According to r2SCAN meta-GGA, HfFeCo4 (F-43m) has a states at Fermi level with spin-orbit coupling of 0.69 per eV per atom and a cohesive energy with spin-orbit coupling of 5.03 eV/atom.
At the r2SCAN+rVV10 level, chalcopyrite ZnSiSb$_{2}$ (at 600 K) shows a frequency below which heat is carried (50%) of 34 cm-1 and a frequency below which heat is carried (90%) of 87 cm-1.
At the r2SCANh level, ZnSiP$_{2}$ (Pna2$_{1}$, #33) (+0.75% uniaxial strain along [100]) shows a computed band gap of 2.4 eV. In experiments on unstrained ZnSiP2 (chalcopyrite, I-42d), the band gap is 2.07 eV.
According to r2SCAN meta-GGA, Mn$_{7}$Pd$_{9}$ (I4/mmm, #139) has a magnetisation of 0.22 T and a spin polarisation at Fermi level of 28 %.